DFT-r2SCAN run on monoclinic Cu3Ag (space group C2/c) finished: bare intraband plasma frequency ħω_p = 8.71 eV, lowest principal unscreened plasma frequency = 8.59 eV, plasmonic figure of merit −ε′/ε″ at 633 nm = 1.7, solar absorptance of an opaque sample = 18 %, luminous transmittance T_lum for a 10 nm thin film = 44 %, spectral width of the hyperbolic regime = 0.00 eV
DFT-r2SCAN run on tetragonal Pt3Al (space group I4/mcm) finished: bare intraband plasma frequency ħω_p = 4.39 eV, lowest principal unscreened plasma frequency = 3.97 eV, lowest plasmon excitation energy = 17.85 eV, solar absorptance of an opaque sample = 40 %, luminous transmittance T_lum for a 10 nm thin film = 13 %, spectral width of the hyperbolic regime = 0.00 eV
DFT-r2SCAN run on YScZn (space group I4mm) finished: bare intraband plasma frequency ħω_p = 2.41 eV, lowest plasmon excitation energy = 12.92 eV, plasmonic figure of merit −ε′/ε″ at 633 nm = 0.00, solar absorptance of an opaque sample = 45 %, luminous transmittance T_lum for a 10 nm thin film = 28 %, mean interband ε″ (800–2500 nm) = 35
DFT-r2SCAN run on Ca3Ni2Zn7 (space group R-3m) finished: bare intraband plasma frequency ħω_p = 3.99 eV, lowest principal unscreened plasma frequency = 3.76 eV, lowest plasmon excitation energy = 11.86 eV, plasmonic figure of merit −ε′/ε″ at 633 nm = 0.64, solar absorptance of an opaque sample = 30 %, luminous transmittance T_lum for a 10 nm thin film = 28 %
r2SCAN+rVV10 run on monoclinic Sr4Pd2Bi5 (space group P2/m) finished: bare intraband plasma frequency ħω_p = 2.84 eV, lowest principal unscreened plasma frequency = 2.43 eV, lowest plasmon excitation energy = 11.38 eV, plasmonic figure of merit −ε′/ε″ at 633 nm = 0.01, solar absorptance of an opaque sample = 50 %
DFT-r2SCAN run on Ca5AuGa2 (space group I4/mcm) finished: bare intraband plasma frequency ħω_p = 2.42 eV, lowest plasmon excitation energy = 3.61 eV, width of the transparency window above the plasmon = 0.00 eV, plasmonic figure of merit −ε′/ε″ at 633 nm = 0.39, solar absorptance of an opaque sample = 38 %, luminous transmittance T_lum for a 10 nm thin film = 34 %
DFT-r2SCAN run on monoclinic Sc2AuSi2 (space group C2/m) finished: bare intraband plasma frequency ħω_p = 3.13 eV, lowest principal unscreened plasma frequency = 2.40 eV, lowest plasmon excitation energy = 15.41 eV, solar absorptance of an opaque sample = 48 %, luminous transmittance T_lum for a 10 nm thin film = 25 %, spectral width of the hyperbolic regime = 0.00 eV
DFT-r2SCAN run on orthorhombic W10Si3B3 (space group Fmm2) finished: bare intraband plasma frequency ħω_p = 4.21 eV, lowest principal unscreened plasma frequency = 3.90 eV, plasmonic figure of merit −ε′/ε″ at 633 nm = 0.66, solar absorptance of an opaque sample = 31 %, luminous transmittance T_lum for a 10 nm thin film = 25 %, spectral width of the hyperbolic regime = 0.00 eV
r2SCAN+rVV10 run on monoclinic La2Y3ScTe6 (space group C2/m) finished: bare intraband plasma frequency ħω_p = 4.25 eV, lowest principal unscreened plasma frequency = 3.91 eV, lowest plasmon excitation energy = 15.53 eV, plasmonic figure of merit −ε′/ε″ at 633 nm = 0.27, solar absorptance of an opaque sample = 49 %, luminous transmittance T_lum for a 10 nm thin film = 74 %
DFT-r2SCAN run on Hf2ZrMn (space group P4/mmm) finished: bare intraband plasma frequency ħω_p = 3.50 eV, lowest principal unscreened plasma frequency = 2.28 eV, lowest plasmon excitation energy = 8.78 eV, plasmonic figure of merit −ε′/ε″ at 633 nm = 0.34, solar absorptance of an opaque sample = 38 %, luminous transmittance T_lum for a 10 nm thin film = 29 %
DFT-r2SCAN run on monoclinic Sc6SnAs2Se3 (space group C2/m) finished: bare intraband plasma frequency ħω_p = 3.73 eV, lowest principal unscreened plasma frequency = 3.47 eV, lowest plasmon excitation energy = 17.45 eV, solar absorptance of an opaque sample = 59 %, luminous transmittance T_lum for a 10 nm thin film = 42 %, spectral width of the hyperbolic regime = 0.00 eV
DFT-r2SCAN run on MgIr2In4 (space group R-3m) finished: bare intraband plasma frequency ħω_p = 4.85 eV, lowest principal unscreened plasma frequency = 3.85 eV, lowest plasmon excitation energy = 13.25 eV, plasmonic figure of merit −ε′/ε″ at 633 nm = 0.51, solar absorptance of an opaque sample = 36 %, luminous transmittance T_lum for a 10 nm thin film = 29 %
DFT-r2SCAN run on Ca3In12Ga (space group P4/mmm) finished: bare intraband plasma frequency ħω_p = 5.71 eV, lowest principal unscreened plasma frequency = 4.27 eV, lowest plasmon excitation energy = 11.51 eV, plasmonic figure of merit −ε′/ε″ at 633 nm = 2.1, solar absorptance of an opaque sample = 15 %, luminous transmittance T_lum for a 10 nm thin film = 20 %
DFT-r2SCAN run on orthorhombic ScPtSi3 (space group Cmmm) finished: bare intraband plasma frequency ħω_p = 4.12 eV, lowest principal unscreened plasma frequency = 2.46 eV, lowest plasmon excitation energy = 18.27 eV, solar absorptance of an opaque sample = 46 %, luminous transmittance T_lum for a 10 nm thin film = 27 %, spectral width of the hyperbolic regime = 0.00 eV
DFT-r2SCAN run on rhombohedral BaCa2Al9 (space group R-3m) finished: bare intraband plasma frequency ħω_p = 4.04 eV, lowest principal unscreened plasma frequency = 3.97 eV, lowest plasmon excitation energy = 12.74 eV, plasmonic figure of merit −ε′/ε″ at 633 nm = 0.54, solar absorptance of an opaque sample = 30 %, luminous transmittance T_lum for a 10 nm thin film = 19 %
DFT-r2SCAN run on monoclinic HfCuZn11 (space group C2/m) finished: bare intraband plasma frequency ħω_p = 5.34 eV, lowest principal unscreened plasma frequency = 4.57 eV, lowest plasmon excitation energy = 12.95 eV, solar absorptance of an opaque sample = 36 %, luminous transmittance T_lum for a 10 nm thin film = 18 %, spectral width of the hyperbolic regime = 0.00 eV
DFT-r2SCAN run on monoclinic CaLaY2S4 (space group P2/m) finished: bare intraband plasma frequency ħω_p = 4.66 eV, lowest principal unscreened plasma frequency = 4.44 eV, lowest plasmon excitation energy = 2.64 eV, width of the transparency window above the plasmon = 0.00 eV, plasmonic figure of merit −ε′/ε″ at 633 nm = 1.5, solar absorptance of an opaque sample = 37 %
DFT-r2SCAN run on tetragonal TbMn2Si2 (space group I4/mmm) finished: bare intraband plasma frequency ħω_p = 2.31 eV, lowest plasmon excitation energy = 17.34 eV, solar absorptance of an opaque sample = 49 %, luminous transmittance T_lum for a 10 nm thin film = 27 %, mean interband ε″ (800–2500 nm) = 26
DFT-r2SCAN run on monoclinic Sc3Zn2Al4 (space group C2/m) finished: bare intraband plasma frequency ħω_p = 4.26 eV, lowest principal unscreened plasma frequency = 3.98 eV, lowest plasmon excitation energy = 14.58 eV, solar absorptance of an opaque sample = 45 %, luminous transmittance T_lum for a 10 nm thin film = 30 %, spectral width of the hyperbolic regime = 0.00 eV
r2SCAN+rVV10 run on kagome metal KV3Sb5 finished: bare intraband plasma frequency ħω_p = 2.54 eV, lowest plasmon excitation energy = 15.26 eV, solar absorptance of an opaque sample = 56 %, luminous transmittance T_lum for a 10 nm thin film = 34 %, mean interband ε″ (800–2500 nm) = 18
DFT-r2SCAN run on monoclinic Y2Cu7Zn3 (space group P2/m) finished: bare intraband plasma frequency ħω_p = 5.67 eV, lowest principal unscreened plasma frequency = 4.92 eV, lowest plasmon excitation energy = 12.85 eV, plasmonic figure of merit −ε′/ε″ at 633 nm = 1.7, solar absorptance of an opaque sample = 26 %, luminous transmittance T_lum for a 10 nm thin film = 47 %
DFT-r2SCAN run on monoclinic Y4PNSe2 (space group P2/m) finished: bare intraband plasma frequency ħω_p = 3.48 eV, lowest principal unscreened plasma frequency = 2.77 eV, lowest plasmon excitation energy = 16.60 eV, solar absorptance of an opaque sample = 62 %, luminous transmittance T_lum for a 10 nm thin film = 71 %, spectral width of the hyperbolic regime = 0.00 eV
r2SCAN+rVV10 run on tetragonal Ba2RhBiN (space group P4/mmm) finished: bare intraband plasma frequency ħω_p = 4.14 eV, lowest principal unscreened plasma frequency = 1.84 eV, lowest plasmon excitation energy = 6.97 eV, solar absorptance of an opaque sample = 53 %, spectral width of the hyperbolic regime = 1.11 eV
DFT-r2SCAN run on Ti2CTe (space group R3m) finished: bare intraband plasma frequency ħω_p = 2.89 eV, lowest principal unscreened plasma frequency = 2.57 eV, lowest plasmon excitation energy = 20.31 eV, solar absorptance of an opaque sample = 49 %, luminous transmittance T_lum for a 10 nm thin film = 29 %, spectral width of the hyperbolic regime = 0.00 eV
DFT-r2SCAN run on cubic Cu2MnIn (space group Fm-3m) finished: bare intraband plasma frequency ħω_p = 7.17 eV, lowest plasmon excitation energy = 2.27 eV, width of the transparency window above the plasmon = 0.00 eV, plasmonic figure of merit −ε′/ε″ at 633 nm = 1.2, solar absorptance of an opaque sample = 35 %, luminous transmittance T_lum for a 10 nm thin film = 55 %
DFT-r2SCAN run on orthorhombic Sc2PtCuGa4 (space group Amm2) finished: bare intraband plasma frequency ħω_p = 3.42 eV, lowest principal unscreened plasma frequency = 2.38 eV, lowest plasmon excitation energy = 14.60 eV, solar absorptance of an opaque sample = 45 %, luminous transmittance T_lum for a 10 nm thin film = 21 %, spectral width of the hyperbolic regime = 0.00 eV
DFT-r2SCAN run on cubic RuRhZnGe (space group F-43m) finished: bare intraband plasma frequency ħω_p = 6.19 eV, lowest plasmon excitation energy = 19.71 eV, solar absorptance of an opaque sample = 44 %, luminous transmittance T_lum for a 10 nm thin film = 25 %, mean interband ε″ (800–2500 nm) = 12
DFT-r2SCAN run on rhombohedral Mg2IrGa3 (space group R-3m) finished: bare intraband plasma frequency ħω_p = 5.33 eV, lowest principal unscreened plasma frequency = 5.13 eV, lowest plasmon excitation energy = 15.39 eV, plasmonic figure of merit −ε′/ε″ at 633 nm = 0.12, solar absorptance of an opaque sample = 39 %, luminous transmittance T_lum for a 10 nm thin film = 22 %
r2SCAN+rVV10 run on La5SnTe4 (space group I4/m) finished: bare intraband plasma frequency ħω_p = 3.78 eV, lowest principal unscreened plasma frequency = 3.61 eV, lowest plasmon excitation energy = 1.19 eV, width of the transparency window above the plasmon = 0.00 eV, solar absorptance of an opaque sample = 61 %, luminous transmittance T_lum for a 10 nm thin film = 51 %
DFT-r2SCAN run on orthorhombic Pd6Cu5Bi (space group Cmmm) finished: bare intraband plasma frequency ħω_p = 4.88 eV, lowest principal unscreened plasma frequency = 4.24 eV, plasmonic figure of merit −ε′/ε″ at 633 nm = 0.35, solar absorptance of an opaque sample = 35 %, luminous transmittance T_lum for a 10 nm thin film = 24 %, spectral width of the hyperbolic regime = 0.00 eV
DFT-r2SCAN run on tetragonal DyPt3B (space group P4mm) finished: bare intraband plasma frequency ħω_p = 4.24 eV, lowest principal unscreened plasma frequency = 4.08 eV, lowest plasmon excitation energy = 8.54 eV, solar absorptance of an opaque sample = 41 %, luminous transmittance T_lum for a 10 nm thin film = 15 %, spectral width of the hyperbolic regime = 0.00 eV
DFT-r2SCAN run on rhombohedral Ba2Cu5Zn12 (space group R-3m) finished: bare intraband plasma frequency ħω_p = 3.97 eV, lowest principal unscreened plasma frequency = 3.53 eV, lowest plasmon excitation energy = 11.23 eV, plasmonic figure of merit −ε′/ε″ at 633 nm = 0.54, solar absorptance of an opaque sample = 28 %, luminous transmittance T_lum for a 10 nm thin film = 20 %